When LaF₃ [Pmmn, No. 59] is calculated with r2SCAN, the highest LO frequency of the IR-active modes is 477 cm-1. We ran r2SCAN and r2SCAN+rVV10 on ZnBeTe₂ [Pmn2₁, No. 31] and found that its highest LO frequency of the IR-active modes is 465 cm-1. When Bi₃ScS₆ [R3̄, No. 148] is calculated with r2SCAN and r2SCAN+rVV10, the highest LO frequency of the IR-active modes is 347 cm-1. We ran r2SCAN+U and HSE06 on orthorhombic La2CoO4 [Cmce] and found that its highest LO frequency of the IR-active modes is 673 cm-1. When CuBe₂GaS₄ [I4̄2m, No. 121] is calculated with r2SCAN, the highest LO frequency of the IR-active modes is 609 cm-1. We ran PBEsol+U on Ba₃MgRhO₆ [R3̄c, No. 167] and found that its highest LO frequency of the IR-active modes is 601 cm-1. We ran r2SCAN+U and HSE06 on W(PO₄)F [C2/c, No. 15] and found that its highest LO frequency of the IR-active modes is 1206 cm-1. We ran r2SCAN and r2SCAN+rVV10 on PtP₂S₆ [C2, No. 5] and found that its highest LO frequency of the IR-active modes is 601 cm-1. When MgTe [F-43m] is calculated with r2SCAN and r2SCAN+rVV10, the highest LO frequency of the IR-active modes is 292 cm-1. In experiments on MgTe (phase not stated), the zone-centre LO phonon is 292 cm⁻¹ (300 K, Raman spectroscopy). When CrSiSe₃ [R3̄, No. 148] is calculated with r2SCAN+rVV10 and PBEsol+U, the highest LO frequency of the IR-active modes is 442 cm-1. We ran r2SCAN on CaCu2O4 [Pmna] and found that its highest LO frequency of the IR-active modes is 715 cm-1. When BiCrSnO₆ [P4₂nm, No. 102] is calculated with r2SCAN+U and HSE06, the highest LO frequency of the IR-active modes is 712 cm-1. When In₂Te₃ [I4₁md, No. 109] is calculated with r2SCAN and r2SCAN+rVV10, the highest LO frequency of the IR-active modes is 209 cm-1. When Na₃Mn(CO₃)(PO₄) [P2₁/m, No. 11] is calculated with r2SCAN+U and HSE06, the highest LO frequency of the IR-active modes is 1581 cm-1. We ran r2SCAN+U and HSE06 on ZnNiF5 [C2/c] and found that its highest LO frequency of the IR-active modes is 720 cm-1. We ran r2SCAN+U and HSE06 on C-type Ce₂O₃ and found that its highest LO frequency of the IR-active modes is 540 cm-1.